## Cu1 Ni3 O6 (No. 65)
r²SCANh results
crystallographic density D_x: 6.20 g/cm³
E_hull (compound itself excluded from the hull): 137 meV/atom

## N3 Pb4 Sc10 (No. 139)
r2SCAN meta-GGA results
crystallographic density D_x: 6.73 g/cm³
E_hull (compound itself excluded from the hull): 13 meV/atom
cohesive energy of the solid: 5.01 eV atom⁻¹
Fermi-level density of states: 0.62 per eV per atom

## NaReN2 (P63/mmc)
r2SCAN meta-GGA results
crystallographic density D_x: 9.45 g/cm³
E_hull (compound itself excluded from the hull): -176 meV/atom
cohesive energy of the solid: 5.01 eV atom⁻¹

## Cu1 Mn4 Na1 Te6 (No. 8)
r2SCAN meta-GGA results
crystallographic density D_x: 4.72 g/cm³
E_hull (compound itself excluded from the hull): 99 meV/atom
cohesive energy of the solid: 3.10 eV atom⁻¹
Fermi-level density of states: 0.40 per eV per atom

## Br7 In4 (No. 166)
r²SCAN+rVV10 results
crystallographic density D_x: 4.50 g/cm³

## Nb1 S1 Se1 (No. 12)
r²SCAN+D3(BJ) results
crystallographic density D_x: 5.472 g/cm³
avg. NN distance r_NN: 2.508 angstrom
unit-cell parameter a: 24.94 angstrom
b lattice parameter: 3.429 angstrom
length of lattice vector c: 5.933 angstrom
β (conventional cell): 102.6 deg

## amorphous Bi70Ta30 oxide
r²SCAN+rVV10 results
remark: a learned potential made the glass
dens.: 8.480 g/cm³
elastic modulus: 58.266 GPa
average cation CN: 5.514
mean bond distance: 2.213 angstrom
formation energy per atom: -1.984 eV atom⁻¹

## Ge1 Te2 (No. 140)
r²SCAN+rVV10 results
crystallographic density D_x: 6.55 g/cm³
E_hull (compound itself excluded from the hull): 194 meV/atom
cohesive energy of the solid: 2.88 eV atom⁻¹
Fermi-level density of states: 0.17 per eV per atom

## K1 Pt4 Th1 (No. 216)
r2SCAN meta-GGA results
crystallographic density D_x: 15.02 g/cm³
cohesive energy of the solid: 5.70 eV atom⁻¹
Fermi-level density of states: 0.761 per eV per atom

## CHOF3 (No. 36)
r²SCAN+rVV10 results
crystallographic density D_x: 2.28 g/cm³
E_hull (compound itself excluded from the hull): 58 meV/atom
cohesive energy of the solid: 4.29 eV atom⁻¹

## amorphous Si29In20Te51
r²SCAN+rVV10 results
remark: a learned potential made the glass
mass density ρ_m: 4.87 g/cm³

## As1 Ba4 Ni1 O8 (No. 65)
r2SCAN meta-GGA results
crystallographic density D_x: 6.493 g/cm³
avg. NN distance r_NN: 2.123 angstrom
unit-cell parameter a: 5.653 angstrom
b lattice parameter: 12.97 angstrom
length of lattice vector c: 5.656 angstrom
average nearest-neighbor distance at the 6-coordinate As site: 1.877 angstrom